DFT results

[r2SCAN+SOC] BaSrGeO4 in P212121, electrons: highest power factor over relaxation time (300 K) = 2.6 ×10¹⁰ W/(m K² s), highest power factor over relaxation time (600 K) = 7.2 ×10¹⁰ W/(m K² s), highest power factor over relaxation time (900 K) = 13 ×10¹⁰ W/(m K² s)